Calculated properties

HSE06+SOC run on Ca5 O6 Zn1 in C2/m, hole-type charge carriers finished: thermoelectric power (TEP) at 300 K with doping of 1e+18 per cubic centimetre = 776 uV/K, thermoelectric power (TEP) at 300 K with doping of 1e+19 per cubic centimetre = 578 uV/K, thermoelectric power (TEP) at 300 K with doping of 1e+20 per cubic centimetre = 383 uV/K, thermoelectric power (TEP) at 300 K with doping of 1e+21 per cubic centimetre = 207 uV/K
HSE06+SOC run on Cd1 Cu2 S2 Se2 Si1 in Fmm2, conduction-band electrons finished: thermoelectric power (TEP) at 300 K with doping of 1e+18 per cubic centimetre = -282 uV/K, thermoelectric power (TEP) at 300 K with doping of 1e+19 per cubic centimetre = -114 uV/K, thermoelectric power (TEP) at 300 K with doping of 1e+20 per cubic centimetre = -31 uV/K